Calculated properties

We ran DFT-r2SCAN on InIr2Mg3La3 in P-62m, no. 189 and found that its nearest-neighbour Mg–Ir distance is 2.88 Å, its nearest-neighbour Mg–In distance is 2.90 Å and its nearest-neighbour La–Ir distance is 3.13 Å.
We ran r²SCAN+rVV10 on CdLiCl3 in P21/m, no. 11 and found that its nearest-neighbour Li–Cl distance is 2.37 Å and its nearest-neighbour Cd–Cl distance is 2.60 Å.
When Pa2ThK3O9 in P-3m1, no. 164 is calculated with DFT-r2SCAN, the nearest-neighbour Pa–O distance is 2.13 Å, the nearest-neighbour Th–O distance is 2.28 Å and the nearest-neighbour K–O distance is 3.09 Å.
We ran DFT-r2SCAN on Al2Ag4Ba3 in C2/m, no. 12 and found that its nearest-neighbour Ag–Al distance is 2.63 Å and its nearest-neighbour Ba–Ag distance is 3.37 Å.
We ran DFT-r2SCAN on HgCuF4 in I4/mcm, no. 140 and found that its nearest-neighbour Cu–F distance is 1.89 Å and its nearest-neighbour Hg–F distance is 2.39 Å.
We ran r²SCAN+U on VTa3Sr4O12 in Im-3m, no. 229 and found that its nearest-neighbour Ta–O distance is 1.96 Å, its nearest-neighbour V–O distance is 2.06 Å and its nearest-neighbour Sr–O distance is 2.84 Å.
We ran r²SCAN+rVV10 on Na2BaNpBr8 in P2/m and found that its nearest-neighbour Np–Br distance is 2.76 Å, its nearest-neighbour Na–Br distance is 2.85 Å and its nearest-neighbour Ba–Br distance is 3.07 Å.
We ran r²SCAN+U on NiTiO3 in R3c and found that its nearest-neighbour Ti–O distance is 1.86 Å and its nearest-neighbour Ni–O distance is 2.04 Å.